DFT results

ZnB3O4(OH)3 in P21/c by r2SCAN meta-GGA -> energy above the convex hull 1 meV atom⁻¹, cohesive energy per atom 5.34 eV per atom, mass density 2.88 g cm⁻³
Pd4AuSn in C2/m, monoclinic by r2SCAN meta-GGA -> product of resistivity and electron mean free path along the least favourable axis 13.7 ×10⁻¹⁶ Ω m²
TaAlB4 in P6/mmm by r2SCAN meta-GGA -> ε_2^inter(3 eV) 22, ε_2^inter(5 eV) 9.4
C16H28Cl2Pt in P-1, triclinic by r2SCAN+rVV10 -> energy above the convex hull 69 meV atom⁻¹, cohesive energy per atom 4.37 eV per atom, mass density 2.08 g cm⁻³, E_form (SOC) -0.162 eV per atom
AgInS2 in R-3m, rhombohedral by r2SCAN meta-GGA -> average QTAIM charge of Ag 0.53 e, average QTAIM charge of In 1.42 e, average QTAIM charge of S -0.98 e
EuRh3B2 in P6/mmm, hexagonal by r2SCAN meta-GGA -> Eu 5d projected DOS at the Fermi level (states/eV per Eu atom) 0.16, Eu 4f projected DOS at the Fermi level (states/eV per Eu atom) 1.19, Rh 4d projected DOS at the Fermi level (states/eV per Rh atom) 0.26, B 2p projected DOS at the Fermi level (states/eV per B atom) 0.13
RbCdGeP2 in P-1, triclinic by r2SCAN+rVV10 -> n(Ge 4p) per atom summed over filled states 2.5, n(P 3p) per atom summed over filled states 4.1, barycentre of the filled part of the P 3p band referenced to the valence band edge E_v -2.17 eV
Zr4Fe2In5 in P2/m by r2SCAN meta-GGA -> Fe local moment 1.72 μB
Ba8RhP3Br4 in R-3m, rhombohedral by r2SCAN+rVV10 shifted to the HSE06 gap -> ordinary refractive index at 589 nm 3.65, refractive index along the c axis at 589 nm 3.39
K2MnCrN4 in C2, monoclinic by r2SCAN meta-GGA -> μ_0M 0.10 T, P(E_F) 29 %
CrGeS3 in P21/m, monoclinic by r2SCAN+rVV10 -> average phonon frequency 229 cm-1, Debye temperature from the first moment of the phonon density of states 439 K, max. phononic bandgap width 0 cm-1, phonon zero-point energy E_ZP 42.5 meV atom⁻¹, specific isochoric heat capacity c_v at T = 298 K 0.505 J/(g K)
GdOs2CP in Cmcm, orthorhombic by r2SCAN meta-GGA -> dν/dP of the highest-wavenumber mode 4.5 cm-1/GPa, −∂ln ν/∂ln V for the topmost phonon mode 1.05, smallest Gruneisen parameter of phonon modes at 50 cm-1 and above 0.43, bulk modulus B 223 GPa
BiMg2VO6 in Cmcm by r2SCAN meta-GGA -> energy above the convex hull 6 meV atom⁻¹, cohesive energy per atom 5.22 eV per atom, mass density 5.07 g cm⁻³, E_form (SOC) -2.438 eV per atom [observed: density = 5.093 g/cm³ (single crystal, calculated from X-ray cell, single-crystal X-ray diffraction)]
C11b Zr2Pd, shear strain of +1.5% between the [110] and [001] directions by DFT (PBEsol) -> frequency of the lowest Γ-point optical mode (negative values denote imaginary frequencies) 118.1 cm-1
Bi2TlO4F in C2/m by DFT (PBEsol) -> static dielectric constant κ 40.0
TbCuAsH in P4/nmm, tetragonal by r2SCAN meta-GGA -> formation energy -0.88 eV per atom
Rb2Mg5Pb3 in I4/mmm, tetragonal by r2SCAN meta-GGA -> D(E_F) with spin-orbit interaction 0.25 per eV per atom
Sc6Mg2C in Fm-3m by r2SCAN meta-GGA -> Sc 3d projected DOS at the Fermi level (states/eV per Sc atom) 1.19, C 2p projected DOS at the Fermi level (states/eV per C atom) 0.012
BaGa2SiS6 in P1 by r2SCAN meta-GGA -> effective electron mass at 16° to the b* axis 0.28 m0, electron mass 17° off the c-axis 0.76 m0, m_n* at 12° to the bc-plane normal 0.88 m0
A-La2O3(10-11) surface, 8.9 Å thick film by r2SCAN meta-GGA -> surface energy per unit area 1.21 J m⁻²
CoScO3 perovskite(121) surface, slab: large by the study of adsorption in HSE06+D4 (starting from r2SCAN's structures) -> adsorption energy E_ads of CO calculated using HSE06 with the D4 dispersion correction -1.70 eV
YAuSe2 in R-3m, rhombohedral by DFT-LDA -> frequency of the lowest Γ-point optical mode (negative values denote imaginary frequencies) 40.55 cm-1
melt-quenched amorphous Ta0.67Ge0.24Ba0.09O2.245 by r2SCAN+rVV10 (remark: a learned potential made the glass) -> amorphous limit of thermal conductivity (Cahill–Pohl) at 300 K 0.73 W/(m K), glass-limit thermal conductivity from Cahill's formula for T ≫ Θ_D 0.78 W/(m K), longitudinal sound velocity v_l 3.94 km s⁻¹, transverse sound speed c_T 2.18 km s⁻¹
InGa3Sb4 in P-43m, cubic by r2SCAN+rVV10 -> F_vib(50 K) 25 meV atom⁻¹, F_vib(100 K) 19 meV atom⁻¹, F_vib(200 K) -6 meV atom⁻¹, F_vib(298 K) -41 meV atom⁻¹, F_vib(600 K) -194 meV atom⁻¹, F_vib(1000 K) -456 meV atom⁻¹